First-principles data

DFT-LDA predicts that Ti₂NiPtGe₂ (P4̄m2, no. 115) (remark: doubtful: it includes the strain energy of another functional's geometry) has a mixing energy relative to TiPtGe and TiNiGe in the F4̄3m structure of 21.57 meV atom⁻¹.